{"formula": "Pd3NiGe4", "sg": "Pm", "xc": "PBE", "unit cell volume (Z = 1) [Å³]": 129.0}
{"formula": "orthorhombic InGe₂Te₃", "sg": "Immm", "xc": "PET-OMat-S (machine-learned potential)", "unit cell volume [Å³]": 341.6, "number of formula units Z": 2}
{"formula": "tetragonal Ga₂CuV", "sg": "P4/mmm", "xc": "BLYP", "unit cell volume (4 atoms) [Å³]": 58.41}
{"formula": "orthorhombic Bi₂AlGa", "sg": "Fdd2", "xc": "MACE-MPA-0 (machine-learned potential)", "unit cell volume [Å³]": 1051, "number of atoms in the cell": 32}
{"formula": "trigonal TiO₂", "sg": "P3₁21", "xc": "revPBE", "unit cell volume (Z = 3) [Å³]": 182.6}
{"formula": "trigonal Fe₃VSi₂", "sg": "P-3m1", "xc": "r2SCAN", "unit cell volume (12 atoms) [Å³]": 129.0, "volume per atom [Å³]": 10.75}
{"formula": "tetragonal TaO", "sg": "P4/nmm", "xc": "PBEsol", "unit cell volume [Å³]": 45.10, "number of atoms in the cell": 4, "volume per atom [Å³]": 11.27}
{"formula": "rhombohedral MgPO₃", "sg": "R-3", "xc": "r2SCAN+D4", "unit cell volume (hexagonal axes) [Å³]": 279.8, "number of formula units Z": 6}
{"formula": "BaAl2B2O7", "sg": "R32", "xc": "MACE-MPA-0+D3(BJ) (machine-learned potential)", "unit cell volume (hexagonal axes, 36 atoms) [Å³]": 542.4, "volume per atom [Å³]": 15.07}
{"formula": "tetragonal CuOHBr", "sg": "P4₁2₁2", "xc": "r2SCAN+rVV10", "unit cell volume [Å³]": 472.3, "number of atoms in the cell": 32}
{"formula": "tetragonal Al₂Ag₄Ca", "sg": "I4/mmm", "xc": "r2SCAN", "unit cell volume (Z = 2) [Å³]": 259.6}
{"formula": "orthorhombic AlIn₃O₆", "sg": "Cmc2₁", "xc": "PBEsol", "unit cell volume [Å³]": 478.7, "number of formula units Z": 4}